According to HSE06 hybrid DFT, PbFe2O4 (I-4) has a volume of the conventional unit cell of 232.3 Å³, a number of atoms in the cell of 14 and a volume per atom of 16.59 Å³.